Simulation summary

At the r²SCAN, at 300 K with vibrations level, orthorhombic TiCoB (No. 63) shows a mean atomic volume at T = 300 K (r²SCAN, lattice vibrations included) of 10.73 Å^3/atom.
At the r²SCAN, at 300 K with vibrations level, monoclinic Zn<sub>2</sub>Sn<sub>3</sub>O<sub>8</sub> (No. 12) shows a mean atomic volume at T = 300 K (r²SCAN, lattice vibrations included) of 12.46 Å^3/atom.